Computed values

r²SCAN+rVV10 gives AcPS (space group Pnma) a unit cell volume (Z = 8) of 607.9 Å³ and a volume per atom of 25.33 Å³.

HSE12s gives KBiF₄ (space group No. 141) a unit cell volume (Z = 4) of 387.7 Å³ and a volume per atom of 16.15 Å³.

r²SCAN gives MgTiNb2 (space group P21/m) a unit cell volume of 1506 Å³, a number of atoms in the cell of 80 and a volume per atom of 18.82 Å³.

DFT-LDA gives MnCl₂ (manganese dichloride) (space group No. 12) a unit cell volume of 122.2 Å³ and a number of formula units Z of 2.

GGA-PBE predicts that Ba3NBi (space group P63/mmc) has a unit cell volume (Z = 2) of 355.1 Å³ and a volume per atom of 35.51 Å³.

r²SCAN predicts that Y₂Mn₃FeGe₄ (space group No. 115) has a unit cell volume of 176.5 Å³, a number of formula units Z of 1 and a volume per atom of 17.65 Å³.

r²SCAN+SOC predicts that Cs₂Mg₂SnTe₄ (space group No. 12) has a unit cell volume of 696.4 Å³, a number of formula units Z of 2 and a volume per atom of 38.69 Å³.

r²SCAN gives Au₂TlSb (space group No. 26) a unit cell volume (8 atoms) of 215.9 Å³ and a volume per atom of 26.99 Å³.